When Cd2Hg4Zn6Te3Se9 (Fmm2, No. 42) is calculated with PBEsol, the volume of the unit cell (96 atoms) is 2570 Å³ and the volume per atom is 26.77 Å³. When Re2P (Pnma, No. 62) is calculated with r2SCANh, the volume of the unit cell is 162.1 Å³, the number of formula units Z is 4 and the volume per atom is 13.51 Å³. We ran PBEsol on HfZrMo4O16 (C2, No. 5) and found that its volume of the unit cell is 563.8 Å³, its number of formula units Z is 2 and its volume per atom is 12.81 Å³. When CaMg4Au5 (P4/mmm, No. 123) is calculated with r2SCAN, the volume of the unit cell is 186.3 Å³ and the number of atoms in the cell is 10.